OFR2 gives Ga1 H1 K1 (#166) a conventional cell volume (hexagonal axes, 18 atoms) of 373.4 Å³ and a volume per atom of 20.75 Å³. rev-vdW-DF2 gives HfZrSe2Te2 (Cm) a conventional cell volume of 329.9 Å³ and a number of formula units Z of 2. r²SCAN+D3(BJ) predicts that Sb3 Sc1 Se4 Te2 (#6) has a conventional cell volume of 282.7 Å³ and a number of atoms in the cell of 10. DFT-HSE06 gives Cs4PbGe3Sb4 (Cm) a conventional cell volume (Z = 2) of 916.3 Å³. AM05 predicts that CsKS (P4/nmm) has a conventional cell volume (6 atoms) of 215.2 Å³. AM05 gives Hg1 K1 Li1 Te1 (#216) a conventional cell volume of 446.7 Å³ and a number of atoms in the cell of 16. DFT-r2SCAN predicts that Lu1 S3 Y1 (#62) has a conventional cell volume of 419.8 Å³ and a number of atoms in the cell of 20. PET-MAD-S 1.6 (machine-learned potential) predicts that Al5 W1 (#182) has a conventional cell volume (12 atoms) of 180.8 Å³.